{"compound": "C6H8N2Se2", "space_group": "P2_1/c", "method": "HISS", "remark": "doubtful: the k-mesh, or the interpolation on it, may be too coarse", "calculated band gap [eV]": 0.5}
{"compound": "CaIn2P2", "space_group": "P6_3/mmc", "system": "valence-band holes", "method": "r²SCAN with spin–orbit coupling", "remark": "The undoped crystal's own electrons and holes change the coefficient by 10 μV/K or more up to 10¹⁸ per cm³ at 900 K, and the second set's often at heavier doping and lower temperature too. Those values hang on the gap, and on giving electrons and holes the same relaxation time. r2SCAN usually makes a gap too narrow", "Seebeck coefficient at 900 K (doping 1e+18 per cm³) [μV/K]": 445, "Seebeck coefficient at 900 K (doping 1e+19 per cm³) [μV/K]": 304, "Seebeck coefficient at 900 K (doping 1e+20 per cm³) [μV/K]": 128}
{"compound": "Bi2Cl9CsRb2", "space_group": "P-3m1", "method": "r²SCAN+rVV10", "formation energy [eV per atom]": -1.7}
{"compound": "As2CdSr2", "space_group": "Cmc2_1", "method": "HSE", "calculated band gap [eV]": 1.2}
{"compound": "BaF6Si", "space_group": "R-3m", "method": "HSE", "calculated band gap [eV]": 9.8}
{"compound": "Gd7O26Ti8", "space_group": "P1", "method": "r²SCAN+U", "mean electron effective mass [electron masses]": 21.00}
{"compound": "AlCo2Sn2", "space_group": "P-3m1", "system": "(10-10)-plane biaxial strain: -1%", "method": "PET-OMAD-S (machine-learned potential)", "energy relative to the unstrained cell [meV/atom]": 2.296, "mean in-plane stress, positive in tension [GPa]": -2.363}
{"compound": "Pm-3m BaNbO3(100) on Pnnm CaCl2(010)", "method": "r²SCAN+rVV10", "shortest distance across [Å]": 2.49, "interface dipole [eV]": -1.17}
{"compound": "ScAgGa", "space_group": "C2/m", "method": "r²SCAN", "resistivity times mean free path along worst axis [×10⁻¹⁶ Ω m²]": 22.6}
{"compound": "amorphous LaAlO3", "system": "interstitial N", "method": "HSE", "remark": "this method missed its lab check; a learned potential made the glass; only 3 of 6 sites gave a value", "standard deviation over sites of the vertical level above valence band (charge +1 to 0) [eV]": 0.91}
{"compound": "a-Ge0.27Te0.28Se0.45", "method": "r²SCAN+rVV10", "remark": "a learned potential made the glass", "density [g/cm³]": 4.63}
{"compound": "CrF8Sc2", "space_group": "C2/m", "system": "(110) surface, film thickness 5.1 Å", "method": "HSE", "calculated band gap [eV]": 4.6}
{"compound": "PSiW2", "space_group": "P4mm", "method": "GGA-PBEsol", "formation energy [eV per atom]": -0.4}
{"compound": "As4Ca8H2O", "space_group": "I4/mmm", "method": "r²SCAN", "energy above hull [meV/atom]": 16, "cohesive energy [eV/atom]": 3.88, "density [g/cm³]": 3.32}
{"compound": "CaF5In", "space_group": "C2/c", "method": "r²SCAN", "energy above hull [meV/atom]": 32, "cohesive energy [eV/atom]": 4.66, "density [g/cm³]": 3.68}
{"compound": "GaMoRh6", "space_group": "P4/mmm", "method": "r²SCAN", "lattice constant a [Å]": 5.404, "lattice constant c [Å]": 3.804, "density [g/cm³]": 11.71, "mean distance to the nearest neighbour [Å]": 2.682, "shortest distance from Rh to its first shell of neighbours [Å]": 2.670, "longest distance from Rh to its first shell of neighbours [Å]": 2.734}
{"compound": "Be2GeN4Si", "space_group": "Pc", "method": "r²SCAN", "shear modulus [GPa]": 171, "Young's modulus [GPa]": 409}
{"compound": "F12Rb6Rh", "space_group": "P-1", "method": "HSE", "calculated band gap [eV]": 2.3}
{"compound": "Br2Cl2CuRb2", "space_group": "Cmce", "system": "(100) surface, terminated by Br over Rb, from the bulk band edges", "method": "r²SCAN+rVV10", "surface electron affinity [eV]": 4.6}
{"compound": "Sr10(PO4)6S", "space_group": "P-3", "system": "neutral P vacancy, P-rich", "method": "r²SCAN", "unrelaxed formation energy [eV]": 17.55, "change of net moment [μB]": 1}
{"compound": "CrLa6S14Sn2", "space_group": "P1", "method": "r²SCAN", "field gradient Vzz (Cr) [×10²¹ V/m²]": -4.64, "field gradient's asymmetry (Cr)": 0.10, "quadrupole coupling size (Cr) [MHz]": 16.8, "highest NQR line (Cr) [MHz]": 8.42}
{"compound": "Nb15Mo", "space_group": "Cmmm", "method": "r²SCAN", "width of hyperbolic range [eV]": 0.00, "mean interband ε2 from 800 to 2500 nm": 17}
{"compound": "AgCe2Na3Se6", "space_group": "C2/m", "method": "r²SCAN+rVV10", "formation energy [eV per atom]": -1.5}
{"compound": "InGaI6", "space_group": "C2", "system": "on the lattice of InGaAt6", "method": "SCAN", "calculated smallest direct gap [eV]": 1.758}